Calculated properties

Crystal	Symmetry	Method	Net magnetic moment [μB per formula unit]
BeZnO2	Ia-3d, #230	DFT-r2SCAN	0.00
PdCoFe6	R-3m, #166	DFT-r2SCAN	19.08
Ir2Te3	Pbcn, #60	DFT-r2SCAN	0.00
MgAg4Bi2	P-3	r2SCAN+rVV10	0.00